Simulation summary

Sc-Co-Ag compound Sc$_{3}$CoAg (Fmmm) by r²SCAN => volume 19.4 Å³/atom
Lu-Ni-Ga compound LuNiGa$_{5}$ (P4/mmm) by mBEEF => volume 16.5 Å³/atom